Computed values

Calculations on an Im-3m Fe(110)/F-43m AlSb(110) stack with r2SCAN+rVV10 yield a shortest interfacial contact distance of 2.41 angstrom and a potential step due to the interface dipole of 0.527 eV. Calculations on an Im-3m W(110)/P4_2/nmc ZrO2(100) stack with r2SCAN+rVV10 yield a shortest interfacial contact distance of 2.18 angstrom and a potential step due to the interface dipole of 2.28 eV.